Calculated properties

r2SCAN predicts that Lu2NS (space group P63/mmc) has a ΔEf of -2.05 eV/atom.

r2SCAN predicts that DyRu2Ge2 (space group I4/mmm) has an electron occupation of the 4p subshell per germanium atom of 2.8 and a normalized first moment of the occupied Ge 4p projected density of states about EF of -3.58 eV.

r2SCAN+U predicts that Pb2MnWO6 (space group Fm-3m) has an asymmetry parameter η of the W EFG tensor of 0.00, a main component Vzz of the EFG tensor at O of 0.29 ×10²¹ V/m², an asymmetry parameter η of the O EFG tensor of 0.01, a magnitude of e²qQ/h at the O site of 0.178 MHz and a highest O NQR frequency of 0.053 MHz.

SevenNet-0+D3(BJ) (machine-learned potential) gives SnPtS4 (space group P-3m1) (at 2 GPa) an atomic volume of 19.0 Å^3/atom.